According to PBEsol+DMFT, a (11-20)-oriented slab of NiAuIn2 (≈8-Å-thick layer) has a coefficient of the T-linear term in the electronic heat capacity of 4.260 mJ/(mol K²).
At the PBEsol+DMFT level, Co8N (Fm-3m) (+4.5% [001]/[110] shear strain) shows a coefficient of the T-linear term in the electronic heat capacity of 154.08 mJ/(mol K²).
According to PBEsol+DMFT, NdCoSi3 (I4mm) has a coefficient of the T-linear term in the electronic heat capacity of 4.380 mJ/(mol K²).
At the PBEsol+DMFT level, FePb (P6/mmm) shows a coefficient of the T-linear term in the electronic heat capacity of 90.08 mJ/(mol K²).
According to PBEsol+DMFT, ScZrTiAl (P4/nmm) has a coefficient of the T-linear term in the electronic heat capacity of 6.888 mJ/(mol K²).
At the PBEsol+DMFT level, Ti6Cd2C (Fm-3m) shows a coefficient of the T-linear term in the electronic heat capacity of 53.172 mJ/(mol K²).
According to PBEsol+DMFT, the (010) facet of FeGaGe (Fddd) (film thickness 8.5 Å) has a coefficient of the T-linear term in the electronic heat capacity of 42.03 mJ/(mol K²).
According to PBEsol+DMFT, La2CoRh2Ni (C2/m) has a coefficient of the T-linear term in the electronic heat capacity of 15.912 mJ/(mol K²).
At the PBEsol+DMFT level, Nb3Te (Pm-3n) shows a coefficient of the T-linear term in the electronic heat capacity of 5.624 mJ/(mol K²).
At the PBEsol+DMFT level, the (0001) surface of Cr3Fe (R-3m) (4.8 Å film) shows a coefficient of the T-linear term in the electronic heat capacity of 33.156 mJ/(mol K²).
According to PBEsol+DMFT, cubic perovskite BaNbO3 (Pm-3m) (at 5 GPa) has a coefficient of the T-linear term in the electronic heat capacity of 4.165 mJ/(mol K²).
At the PBEsol+DMFT level, Ta3Ru (Fm-3m) shows a coefficient of the T-linear term in the electronic heat capacity of 4.804 mJ/(mol K²).
According to PBEsol+DMFT, WCoCuAl (P4mm) has a coefficient of the T-linear term in the electronic heat capacity of 6.096 mJ/(mol K²).
At the PBEsol+DMFT level, a sheet of VSe2 (Cmce) (4 layers) shows a coefficient of the T-linear term in the electronic heat capacity of 16.512 mJ/(mol K²).
According to PBEsol+DMFT, the (110) surface of NaBa2RuO6 (Fm-3m) (11.6 Å film) has a coefficient of the T-linear term in the electronic heat capacity of 31.85 mJ/(mol K²).
According to PBEsol+DMFT, Ti3In (P4/mmm) has a coefficient of the T-linear term in the electronic heat capacity of 20.092 mJ/(mol K²).
At the PBEsol+DMFT level, Ti3ZnN (P63/mmc) shows a coefficient of the T-linear term in the electronic heat capacity of 4.610 mJ/(mol K²).
At the PBEsol+DMFT level, La2Rh2Sb (Immm) shows a coefficient of the T-linear term in the electronic heat capacity of 5.765 mJ/(mol K²).
According to PBEsol+DMFT, HfZrTi2As2 (I4mm) has a coefficient of the T-linear term in the electronic heat capacity of 8.106 mJ/(mol K²).
According to PBEsol+DMFT, Hf5Zr7Fe2Ni2 (C2) has a coefficient of the T-linear term in the electronic heat capacity of 51.81 mJ/(mol K²).
At the PBEsol+DMFT level, Cu2Br3Cl (Pm) (remark: doubtful: the run may have ended in a false, metastable or unconverged electronic or spin state) shows a coefficient of the T-linear term in the electronic heat capacity of 7.320 mJ/(mol K²).
At the PBEsol+DMFT level, LaIrRhSnP (P4/nmm) shows a coefficient of the T-linear term in the electronic heat capacity of 4.605 mJ/(mol K²).
According to PBEsol+DMFT, MgCoIrSn (F-43m) has a coefficient of the T-linear term in the electronic heat capacity of 10.816 mJ/(mol K²).
At the PBEsol+DMFT level, MgRuCo2C (P4/mmm) shows a coefficient of the T-linear term in the electronic heat capacity of 28.465 mJ/(mol K²).